Within SevenNet-l3i5 (machine-learned potential), NbZrC (#164) (at 2.5 GPa) is found to have a volume of 15.8 Å³ per atom.
K2PtN3O6Cl3 (#11) was studied in r2SCAN meta-GGA, where its n(K 3p) per atom summed over filled states equals 6.0, its K 3p-band center vs. VBM (occupied states) equals -10.96 eV, its n(Pt 5d) per atom summed over filled states equals 8.1, its Pt 5d-band center vs. VBM (occupied states) equals -2.80 eV, its n(N 2p) per atom summed over filled states equals 2.5 and its N 2p-band center vs. VBM (occupied states) equals -7.33 eV.
C18H32Cl2N12O4Zn (P-1) was studied in r²SCAN+rVV10, where its absolute value of eQV_zz/h at the chlorine nucleus equals 3.65 MHz and its highest nuclear quadrupole resonance frequency of chlorine equals 1.84 MHz.
Within r2SCAN meta-GGA, EuF2 (#225) is found to have an energy above the convex hull of 0.0 meV atom⁻¹, a cohesion energy of 5.40 eV atom⁻¹ and a D_calc of 6.44 g cm⁻³. In the lab, it shows a density of 6.495 g/cm³ (293 K).
MgY6Te8 (#225) was studied in r²SCAN+rVV10, where its orbital-resolved DOS at EF for Y 4d (eV⁻¹ per Y atom) equals 0.57, its orbital-resolved DOS at EF for Te 5s (eV⁻¹ per Te atom) equals 0.004 and its orbital-resolved DOS at EF for Te 5p (eV⁻¹ per Te atom) equals 0.052.
MnMoN2 (P63/mmc) was studied in r2SCAN meta-GGA, where its energy above the convex hull equals 0.0 meV atom⁻¹, its cohesion energy equals 5.26 eV atom⁻¹ and its D_calc equals 7.45 g cm⁻³.
Y5Pd2Bi (I4/mcm) was studied in r2SCAN meta-GGA, where its shortest Y–Pd distance equals 2.99 Å and its shortest Y–Bi distance equals 3.33 Å.
Within r2SCAN meta-GGA, rhombohedral B4C is found to have a mean B Bader volume of 6.8 Å3 and a mean C Bader volume of 9.9 Å3.
Sc5InGe2 (I4/mcm) was studied in r2SCAN meta-GGA, where its reflectance dip wavelength equals 530 nm and its dip reflectivity R_dip equals 37 %.
Al4SiC4 (P63mc) (+1.5% uniaxial strain along [11-20]) was studied in DFT (PBEsol) (remark: without LO-TO splitting), where its highest-frequency Γ mode without LO–TO splitting equals 889 cm⁻¹.
Within HSE06 hybrid DFT, RhV2S4Se2 (#156) is found to have a largest local spin magnetic moment μ_spin of 1.199 Bohr magnetons.
Electron carriers in ordered CdSiAs0.5P1.5 (#5) was studied in r²SCAN+SOC, where its thermopower at 900 K for a doping level of 1e+18 cm⁻³ equals -578 uV/K, its thermopower at 900 K for a doping level of 1e+19 cm⁻³ equals -383 uV/K, its thermopower at 900 K for a doping level of 1e+20 cm⁻³ equals -214 uV/K and its thermopower at 900 K for a doping level of 1e+21 cm⁻³ equals -100 uV/K.